DFT results

Within DFT-HSE06, ScAgCr2O8 in I-4m2 (at 2.5 GPa) is found to have a lattice parameter a of 6.973 Å, a c-axis lattice parameter of 6.022 Å, a density ρ of 4.365 g/cm^3, an average nearest-neighbor distance ⟨d_NN⟩ of 1.733 Å, a shortest Ag nearest-neighbour distance of 2.296 Å and a longest Ag bond length in the first coordination shell of 2.519 Å.

TlAgMnCl₅ in P-1 was studied in DFT-HSE06, where its calculated minimum direct band gap equals 0.65 eV and its calculated fundamental gap including spin–orbit effects equals 0.60 eV.

A random alloy of IrAs0.75Sb2.25 in Im-3 was studied in DFT-r2SCAN, where its mixing enthalpy ΔH_mix equals 41.6 meV per atom, its interaction parameter of mixing Ω_mix equals 0.296 eV per shared site, its density ρ equals 9.10 g/cm^3 and its relative volume deviation from Vegard's law equals 0.4 %.

In on Cd's site in Cd(CH4N2S)2(SCN)2·2H2O in P-1 was studied in r²SCAN+rVV10 with HSE06 band edges, where its ZPL energy for hole capture by the 0 charge state equals 2.76 eV, its structural relaxation energy after a defect of charge 0 captures a hole equals 0.94 eV, its ⟨ħω⟩ (h⁺ capture, initial q = 0) equals 55 meV, its Huang–Rhys factor (lower bound) for hole capture in the 0 charge state equals 16.9, its classical nonradiative hole-trapping barrier (defect charge 0 before capture) equals 0.89 eV and its PL band maximum ħω_max for radiative capture of a VBM hole in charge state 0 equals 1.83 eV.